1. Au$_{2}$BiP (I$\bar{4}$2d, #122): PET-OMAD-S (machine-learned potential) unit cell volume 370.6 Å³, number of atoms in the cell 16
2. O$_{6}$Pt$_{3}$Te (R3, #146): PBEsol unit cell volume (hexagonal axes) 389.8 Å³, number of atoms in the cell 30
3. κ-AlCCo$_{3}$: LDA unit cell volume 48.89 Å³, number of formula units Z 1
4. C$_{5}$GeSi$_{5}$Sn (P3m1, #156): PET-MAD-S 1.6 (machine-learned potential) unit cell volume 151.8 Å³, number of formula units Z 1, volume per atom 12.65 Å³
5. Ba$_{6}$Hf$_{5}$NiO$_{18}$ (R$\bar{3}$m, #166): r²SCAN+rVV10 unit cell volume (hexagonal axes) 1310 Å³, number of formula units Z 3
6. Nb$_{2}$O$_{5}$Sn (Pc, #7): r²SCAN+rVV10 unit cell volume 1116 Å³, number of atoms in the cell 80
7. AuGaHfO$_{3}$ (Pbca, #61): r²SCAN unit cell volume 609.6 Å³, number of atoms in the cell 48, volume per atom 12.70 Å³
8. BiKTe$_{2}$ (R$\bar{3}$m, #166): MACE-MPA-0 (machine-learned potential) unit cell volume (hexagonal axes) 454.1 Å³, number of atoms in the cell 12
9. Hf$_{2}$Mo$_{3}$Nb (R$\bar{3}$m, #166): LDA unit cell volume (hexagonal axes) 317.2 Å³, number of atoms in the cell 18
10. Al$_{4}$CaPd$_{2}$Si$_{2}$Sr (C2, #5): PET-OMat-S (machine-learned potential) unit cell volume 385.5 Å³, number of formula units Z 2
11. BrCuGa$_{2}$S$_{3}$ (Cm, #8): r²SCAN unit cell volume (14 atoms) 303.0 Å³
12. CdCsLaSe$_{3}$ (Cmcm, #63): PBEsol unit cell volume 790.7 Å³, number of atoms in the cell 24
13. Cu$_{2}$FeMnTe$_{4}$ (P$\bar{4}$2m, #111): PBEsol (remark: not the ground state) unit cell volume (Z = 1) 181.4 Å³, volume per atom 22.67 Å³
14. Ge$_{2}$HfPd$_{2}$Zr (Cm, #8): PBEsol unit cell volume 205.9 Å³, number of atoms in the cell 12, volume per atom 17.16 Å³
15. BaLi$_{2}$O$_{2}$ (P$\bar{3}$m1, #164): vdW-DF-cx unit cell volume (5 atoms) 70.38 Å³
16. antifluorite Li$_{2}$Se: PET-MAD-S 1.6 (machine-learned potential) unit cell volume 214.4 Å³, number of formula units Z 4
17. Mo$_{3}$Nb (Fm$\bar{3}$m, #225): r²SCAN+SOC unit cell volume 258.3 Å³, number of atoms in the cell 16
18. SrGaSiH (P3m1): PET-MAD-S 1.6 (machine-learned potential) unit cell volume (Z = 1) 74.73 Å³
19. Sr2TeCl2 (P-3m1): HSE06+D3(BJ) unit cell volume (Z = 1) 153.1 Å³, volume per atom 30.62 Å³
20. Mg3ZnSO3 (Amm2): PBEsol unit cell volume (16 atoms) 181.6 Å³, volume per atom 11.35 Å³
21. AlO$_{4}$Pt (I4$_{1}$md, #109): r²SCAN unit cell volume 236.9 Å³, number of atoms in the cell 24
22. Al$_{4}$Sb$_{5}$Sc (I$\bar{4}$, #82): LDA unit cell volume 590.5 Å³, number of formula units Z 2
23. Mg4Ni (P4/nbm): r²SCAN unit cell volume (10 atoms) 202.7 Å³
24. Al$_{4}$NiPt$_{3}$ (P4/mmm, #123): HSE06 unit cell volume (Z = 1) 110.1 Å³, volume per atom 13.76 Å³